compound  symmetry  method  result
Mg3Pd2AgIn3  P-62m  r2SCAN meta-GGA  resistivity times mean free path along worst axis 15.0 ×10⁻¹⁶ Ω m²
FrEuMnSe₃  No. 63  r2SCAN+rVV10  resistivity times mean free path along worst axis 609 ×10⁻¹⁶ Ω m²; spin polarisation of current 100 %
Pd₆Au₃Al  No. 11  r2SCAN meta-GGA  resistivity times mean free path along worst axis 16.3 ×10⁻¹⁶ Ω m²
Sc5Mg3  P4/mmm  r2SCAN meta-GGA  resistivity times mean free path along worst axis 318 ×10⁻¹⁶ Ω m²
Sc₄Zr₂In₃N₃  No. 15  r2SCAN meta-GGA  resistivity times mean free path along worst axis 86.5 ×10⁻¹⁶ Ω m²
Ba2PdAu3Al4  P-4m2  r2SCAN meta-GGA  resistivity times mean free path along worst axis 28.9 ×10⁻¹⁶ Ω m²
EuIn₄  No. 12  r2SCAN meta-GGA  resistivity times mean free path along worst axis 30.4 ×10⁻¹⁶ Ω m²; spin polarisation of current 2 %
Ca₂LaNi₆Zn₉  No. 191  r2SCAN meta-GGA  resistivity times mean free path along worst axis 19.3 ×10⁻¹⁶ Ω m²